r²SCAN run on UNiC2 (P4/nmm) finished: energy above the convex hull = 20 meV atom⁻¹, cohesive energy = 6.54 eV/atom, density of states at the Fermi energy = 0.28 per eV per atom, unrenormalised electronic heat capacity coefficient = 2.64 mJ/(mol K²), calculated density = 11.85 g cm⁻³, formation enthalpy with spin-orbit coupling = -0.236 eV/atom
r²SCAN run on Pt5Se4 (P21/c) finished: energy above the convex hull = 0.0 meV atom⁻¹, cohesive energy = 4.65 eV/atom, density of states at the Fermi energy = 0.31 per eV per atom, unrenormalised electronic heat capacity coefficient = 6.66 mJ/(mol K²), calculated density = 12.69 g cm⁻³, formation enthalpy with spin-orbit coupling = -0.349 eV/atom; vs measured: density = 12.98 g/cm³ (X-ray density, X-ray diffraction), formation enthalpy = -63.4 kcal/mol (298 K)
r²SCAN run on CeRhGe3 (I4mm) finished: energy above the convex hull = 0.0 meV atom⁻¹, cohesive energy = 4.97 eV/atom, density of states at the Fermi energy = 0.33 per eV per atom, unrenormalised electronic heat capacity coefficient = 3.85 mJ/(mol K²), calculated density = 7.85 g cm⁻³; vs measured: Sommerfeld coefficient = 40 mJ/(mol K²) (BaNiSn3 type)
r²SCAN run on Ti8RhCu3 (P4/mmm) finished: energy above the convex hull = 11 meV atom⁻¹, cohesive energy = 4.79 eV/atom, density of states at the Fermi energy = 0.42 per eV per atom, unrenormalised electronic heat capacity coefficient = 12.0 mJ/(mol K²), calculated density = 6.13 g cm⁻³
r²SCAN run on Ca3Ag2Ga4 (C2/m) finished: energy above the convex hull = 22 meV atom⁻¹, cohesive energy = 3.08 eV/atom, density of states at the Fermi energy = 0.38 per eV per atom, unrenormalised electronic heat capacity coefficient = 8.10 mJ/(mol K²), calculated density = 5.22 g cm⁻³
r²SCAN run on ScCuZn2 (F-43m) finished: energy above the convex hull = 31 meV atom⁻¹, cohesive energy = 3.02 eV/atom, density of states at the Fermi energy = 0.36 per eV per atom, unrenormalised electronic heat capacity coefficient = 3.40 mJ/(mol K²), calculated density = 6.65 g cm⁻³
r²SCAN run on HfMnRh2 (P4/mmm) finished: energy above the convex hull = 0.0 meV atom⁻¹, cohesive energy = 5.95 eV/atom, density of states at the Fermi energy = 0.25 per eV per atom, unrenormalised electronic heat capacity coefficient = 2.36 mJ/(mol K²), calculated density = 11.71 g cm⁻³, formation enthalpy with spin-orbit coupling = -0.830 eV/atom
r²SCAN run on MnFe2Ir (I4/mmm) finished: energy above the convex hull = 83 meV atom⁻¹, cohesive energy = 5.08 eV/atom, density of states at the Fermi energy = 0.51 per eV per atom, unrenormalised electronic heat capacity coefficient = 4.84 mJ/(mol K²), calculated density = 11.52 g cm⁻³, formation enthalpy with spin-orbit coupling = -0.159 eV/atom
r²SCAN run on Hf5TiRh4 (P4/mmm) finished: energy above the convex hull = 41 meV atom⁻¹, cohesive energy = 6.55 eV/atom, density of states at the Fermi energy = 0.63 per eV per atom, unrenormalised electronic heat capacity coefficient = 14.9 mJ/(mol K²), calculated density = 12.69 g cm⁻³, formation enthalpy with spin-orbit coupling = -0.734 eV/atom
r²SCAN run on SrNiCu2 (R-3m) finished: energy above the convex hull = 19 meV atom⁻¹, cohesive energy = 3.59 eV/atom, density of states at the Fermi energy = 0.46 per eV per atom, unrenormalised electronic heat capacity coefficient = 4.40 mJ/(mol K²), calculated density = 5.96 g cm⁻³
r²SCAN run on CaRuIr2Ga4 (R-3m) finished: energy above the convex hull = 49 meV atom⁻¹, cohesive energy = 4.78 eV/atom, density of states at the Fermi energy = 0.36 per eV per atom, unrenormalised electronic heat capacity coefficient = 6.88 mJ/(mol K²), calculated density = 9.98 g cm⁻³, formation enthalpy with spin-orbit coupling = -0.519 eV/atom
r²SCAN run on Ti5VFe4 (P4/mmm) finished: energy above the convex hull = 9 meV atom⁻¹, cohesive energy = 4.85 eV/atom, density of states at the Fermi energy = 0.46 per eV per atom, unrenormalised electronic heat capacity coefficient = 10.7 mJ/(mol K²), calculated density = 6.42 g cm⁻³
r²SCAN run on Sr2LuRhO6 (P2_1/c) finished: energy above the convex hull = 0.0 meV atom⁻¹, cohesive energy = 5.60 eV/atom, density of states at the Fermi energy = 0.36 per eV per atom, unrenormalised electronic heat capacity coefficient = 8.5 mJ/(mol K²), calculated density = 6.88 g cm⁻³
r²SCAN run on Cu6Zn3Ga (P2_1/m) finished: energy above the convex hull = 17 meV atom⁻¹, cohesive energy = 3.15 eV/atom, density of states at the Fermi energy = 0.26 per eV per atom, unrenormalised electronic heat capacity coefficient = 6.1 mJ/(mol K²), calculated density = 8.70 g cm⁻³
r²SCAN run on MnRhPd2 (P4/mmm) finished: energy above the convex hull = 100 meV atom⁻¹, cohesive energy = 4.46 eV/atom, density of states at the Fermi energy = 0.98 per eV per atom, unrenormalised electronic heat capacity coefficient = 9.20 mJ/(mol K²), calculated density = 10.64 g cm⁻³
r²SCAN run on Ti8MnAl2 (Immm) finished: energy above the convex hull = 58 meV atom⁻¹, cohesive energy = 4.54 eV/atom, density of states at the Fermi energy = 0.68 per eV per atom, unrenormalised electronic heat capacity coefficient = 17.6 mJ/(mol K²), calculated density = 4.52 g cm⁻³
r²SCAN run on Ba3LaO4 (I4/mmm) finished: energy above the convex hull = 69 meV atom⁻¹, cohesive energy = 5.49 eV/atom, density of states at the Fermi energy = 0.23 per eV per atom, unrenormalised electronic heat capacity coefficient = 4.40 mJ/(mol K²), calculated density = 6.37 g cm⁻³
r2SCAN+U run on FrMn2P6O18 (C2/m) finished: energy above the convex hull = 2 meV atom⁻¹, density of states at the Fermi energy = 0.10 per eV per atom, unrenormalised electronic heat capacity coefficient = 6.2 mJ/(mol K²), calculated density = 3.36 g cm⁻³, formation enthalpy with spin-orbit coupling = -2.411 eV/atom
r2SCAN+rVV10 run on Mn2VSe3 (P2_1/m) finished: energy above the convex hull = 184 meV atom⁻¹, cohesive energy = 4.12 eV/atom, density of states at the Fermi energy = 0.26 per eV per atom, unrenormalised electronic heat capacity coefficient = 3.72 mJ/(mol K²), calculated density = 5.15 g cm⁻³
r²SCAN run on Mg3Cu3Ga8 (Immm) finished: energy above the convex hull = 31 meV atom⁻¹, cohesive energy = 2.95 eV/atom, density of states at the Fermi energy = 0.20 per eV per atom, unrenormalised electronic heat capacity coefficient = 6.7 mJ/(mol K²), calculated density = 5.98 g cm⁻³
r²SCAN run on ScZr2P2 (P4/mbm) finished: energy above the convex hull = 56 meV atom⁻¹, cohesive energy = 5.78 eV/atom, density of states at the Fermi energy = 0.45 per eV per atom, unrenormalised electronic heat capacity coefficient = 5.30 mJ/(mol K²), calculated density = 5.36 g cm⁻³
r²SCAN run on Ca2Pt3AuGa4 (P-4m2) finished: energy above the convex hull = 16 meV atom⁻¹, cohesive energy = 4.45 eV/atom, density of states at the Fermi energy = 0.47 per eV per atom, unrenormalised electronic heat capacity coefficient = 11.1 mJ/(mol K²), calculated density = 9.87 g cm⁻³, formation enthalpy with spin-orbit coupling = -0.841 eV/atom
r²SCAN run on TiNi2B4 (Immm) finished: energy above the convex hull = 39 meV atom⁻¹, cohesive energy = 6.12 eV/atom, density of states at the Fermi energy = 0.38 per eV per atom, unrenormalised electronic heat capacity coefficient = 6.23 mJ/(mol K²), calculated density = 6.04 g cm⁻³
r²SCAN run on Ca5Mg2Ga2 (Cmce) finished: energy above the convex hull = 111 meV atom⁻¹, cohesive energy = 2.37 eV/atom, density of states at the Fermi energy = 0.81 per eV per atom, unrenormalised electronic heat capacity coefficient = 17.10 mJ/(mol K²), calculated density = 2.31 g cm⁻³
r²SCAN run on Ti2Pd3Ag (P4mm) finished: energy above the convex hull = 1 meV atom⁻¹, cohesive energy = 4.60 eV/atom, density of states at the Fermi energy = 0.36 per eV per atom, unrenormalised electronic heat capacity coefficient = 5.10 mJ/(mol K²), calculated density = 9.27 g cm⁻³
r²SCAN run on MgZn2-type ThTc2 finished: energy above the convex hull = 0.0 meV atom⁻¹, cohesive energy = 6.28 eV/atom, density of states at the Fermi energy = 0.74 per eV per atom, unrenormalised electronic heat capacity coefficient = 5.19 mJ/(mol K²), calculated density = 12.26 g cm⁻³, formation enthalpy with spin-orbit coupling = -0.145 eV/atom
r²SCAN run on Mg3Si2 (C2/c) finished: energy above the convex hull = 146 meV atom⁻¹, cohesive energy = 2.93 eV/atom, density of states at the Fermi energy = 0.22 per eV per atom, unrenormalised electronic heat capacity coefficient = 2.60 mJ/(mol K²), calculated density = 2.25 g cm⁻³
r²SCAN run on Sr2AuGe3 (Fmmm) finished: energy above the convex hull = 0.0 meV atom⁻¹, cohesive energy = 3.83 eV/atom, density of states at the Fermi energy = 0.13 per eV per atom, unrenormalised electronic heat capacity coefficient = 1.86 mJ/(mol K²), calculated density = 6.52 g cm⁻³, formation enthalpy with spin-orbit coupling = -0.730 eV/atom
r²SCAN run on LaPdGeP (P4/nmm) finished: energy above the convex hull = 47 meV atom⁻¹, cohesive energy = 4.90 eV/atom, density of states at the Fermi energy = 0.43 per eV per atom, unrenormalised electronic heat capacity coefficient = 4.04 mJ/(mol K²), calculated density = 6.74 g cm⁻³
r²SCAN run on La2NiGa (P21/m) finished: energy above the convex hull = 52 meV atom⁻¹, cohesive energy = 4.27 eV/atom, density of states at the Fermi energy = 0.83 per eV per atom, unrenormalised electronic heat capacity coefficient = 7.80 mJ/(mol K²), calculated density = 6.60 g cm⁻³
r²SCAN run on La2Ru2Zn2C (C2/m) finished: energy above the convex hull = 29 meV atom⁻¹, cohesive energy = 4.76 eV/atom, density of states at the Fermi energy = 0.59 per eV per atom, unrenormalised electronic heat capacity coefficient = 9.66 mJ/(mol K²), calculated density = 7.69 g cm⁻³
r²SCAN run on Pd2Bi (Cmc21) finished: energy above the convex hull = 44 meV atom⁻¹, cohesive energy = 3.72 eV/atom, density of states at the Fermi energy = 0.27 per eV per atom, unrenormalised electronic heat capacity coefficient = 1.92 mJ/(mol K²), calculated density = 12.27 g cm⁻³, formation enthalpy with spin-orbit coupling = -0.161 eV/atom